Within r2SCAN+rVV10 with HSE06 band edges, Im-3m Cs(110) on P63mc BeO(11-20) (remark: this method failed a lab check: a barrier's change between two metals on one substrate) is found to have an n-SBH of 2.77 eV and a p-SBH of 6.82 eV.
Within r2SCAN+rVV10 with HSE06 band edges, Rb₂Se(110) contacted by SrPd₂(110), lattice match 2 (remark: this method failed a lab check: a barrier's change between two metals on one substrate) is found to have an n-SBH of 0.183 eV and a p-SBH of 2.45 eV.
R-3m PtCoO2(01-12) on Cmcm CaSO4(100) was studied in r2SCAN+rVV10 with HSE06 band edges (remark: this method failed a lab check: a barrier's change between two metals on one substrate), where its n-SBH equals 4.41 eV and its p-SBH equals 3.81 eV.
R-3m As(0001) on P-3c1 Mg4Nb2O9(0001) was studied in r2SCAN+rVV10 with HSE06 band edges (remark: this method failed a lab check: a barrier's change between two metals on one substrate), where its n-SBH equals 3.05 eV and its p-SBH equals 2.20 eV.
Within r2SCAN with HSE06 band edges, the TiAl/Cd₂SeTe(001) metal-semiconductor junction (remark: this method failed a lab check: a barrier's change between two contacts on one III–V crystal; this method failed a lab check: a barrier's change between two nitrides or other such compounds on Si or Ge) is found to have an n-SBH of -0.04 eV and a p-SBH of 1.13 eV.
Within r2SCAN+rVV10 with HSE06 band edges, Ccce AuSn4(010) on Fm-3m Mg2Ge(110) (remark: this method failed a lab check: a barrier's change between two metals on one substrate) is found to have an n-SBH of 0.162 eV and a p-SBH of 0.259 eV.
Pm-3m PrCd(110) on Fm-3m Mg2Ge(110) was studied in r2SCAN+rVV10 with HSE06 band edges (remark: this method failed a lab check: a barrier's change between two metals on one substrate; 4f levels left out), where its n-SBH equals 0.114 eV and its p-SBH equals 0.307 eV.
Within HSE06 hybrid DFT, Te_N substitutional defect at the interface between Pd(001) and GaN(0001) (1.42×10¹⁴ atoms/cm²) (remark: the cell has a built-in field; an idealized interface; the same calculation in r2SCAN failed its lab check on Si and Ge) is found to have an electron barrier height of 1.54 eV and a p-type SBH of 1.65 eV.